crystal; symmetry; theory; convex hull distance ΔE_hull [meV/atom]; cohesive energy [eV atom⁻¹]; total DOS at the Fermi energy [per eV per atom]; bare Sommerfeld coefficient [mJ/(mol K²)]; theoretical density [g/cm³]
NbCrRu; Amm2; r2SCAN; 168; 5.44; 0.91; 6.45; 9.22
NbPd6Cu5; Cmmm; r2SCAN; 9; 4.43; 0.33; 9.5; 10.57
Sr2Mn2Si2C; C2/m; r2SCAN; 98; 4.16; 0.19; 3.08; 4.36
Zr9Co7In14; Fm-3m; r2SCAN; 17; 4.27; 0.26; 18.3; 8.06